Calculated properties

[r2SCAN+DMFT at 600 K with U = 6.7 eV, J = 0.87 eV and a fixed double counting] HfTiFe4 in F-43m, u: 6.7, j: 0.87, double counting: fixed, bands: r2scan, kelvin: 600: magnetic-ion character at the poorer band edge in DMFT, set to 0 if gapless or if a wide band determines the gap = 0.00 %
[r2SCAN+SOC] CaRuVO6 in P-31c: MAE density = 0.92 MJ/m³, magnetocrystalline anisotropy energy = 0.63 meV per magnetic atom
[DFT (r2SCAN)] Ti5Ga2As2 in Cmce: unscreened plasma frequency = 2.04 eV, root-mean-square Fermi velocity = 2.11 ×10⁵ m/s, ρλ = 26.5 ×10⁻¹⁶ Ω m², min. plasma freq. = 1.68 eV, maximum plasma frequency = 2.44 eV, product of resistivity and electron mean free path along the most favourable axis = 19.3 ×10⁻¹⁶ Ω m²
[DFT (r2SCAN)] ThFeB4 in Pbam, elements: metals (remark: another defect is cheaper): minimum site-exchange energy of two unlike atoms = 4.17 eV
[hybrid DFT (HSE06)] CaRuBi2O8 in P2/m, neutral vacant oxygen site (Va_O) (site 1 of 3), simulation box of 24 atoms: mean density of states in a window of roughly ±0.4 eV centred on E_F = 0.286 states/eV per atom
[hybrid DFT (HSE06)] carbon in Fd-3m, arsenic–nitrogen defect pair (As_C–N_C): complex binding energy ((As_C-N_C)•• from As_C• + N_C•, > 0 is attractive) = -0.63 eV, complex binding energy ((As_C-N_C)• from As_C• + N_C×, > 0 is attractive) = 0.50 eV, complex binding energy ((As_C-N_C)× from As_C• + N_C′, > 0 is attractive) = 2.15 eV
[r2SCAN+U and HSE06] LaZnFeSnO6 in Pc: second-order elastic constant C46 = -6.8 GPa
[r2SCAN with HSE06 band edges] NaBS2O8 in P2/c, vacant sodium site (Va_Na) (remark: further charges may be stable): number of unpaired electrons in the 0 charge state = 1, number of unpaired electrons in the -1 charge state = 0.00
[DFT (r2SCAN)] La2B4O9 in P-1, evaluated at temperature T = 300 K: a-axis phonon thermal conductivity κ_ph = 6.5 W/mK, phonon thermal conductivity along b = 5.2 W/mK, lattice thermal conductivity κ_l in the c direction = 5.7 W/mK
[r2SCAN+rVV10] C6H5N3OS in P21: energy above the hull (EAH) = 270 meV per atom, cohesive energy (E_coh) = 4.95 eV/atom, volumetric mass density = 1.73 g cm⁻³
[DFT (r2SCAN)] amorphous Se0.63As0.15Ge0.12Te0.1 (remark: a learned potential made the glass): static dielectric constant ε_0 = 10.443
[HSE06+SOC] Ca2Ir2Si in C2/c, conduction-band electrons: 300 K Seebeck coefficient when doped to 1e+18 carriers per cubic centimeter = -5 uV/K, 300 K Seebeck coefficient when doped to 1e+19 carriers per cubic centimeter = -5 uV/K, 300 K Seebeck coefficient when doped to 1e+20 carriers per cubic centimeter = -4 uV/K, 300 K Seebeck coefficient when doped to 1e+21 carriers per cubic centimeter = -1 uV/K
[DFT (r2SCAN)] YV3O9 in P21/m, (111) surface plane: surface energy γ = 0.36 J/m²
[r2SCAN+rVV10] Pm-3n V3Sn(110) on P31c Si3N4(10-10) (remark: this method failed a lab check: work of separation): ideal work of separation (W_sep) = 4.13 J/m²
[r2SCAN+U+rVV10] FrTiCl3 in C2/m: magnetic moment per atom = 0.00 μB/atom
[hybrid DFT (HSE06)] Ti2Ni2InBi in I-42d: maximum zone-centre vibrational frequency of the computational cell = 254.9 1/cm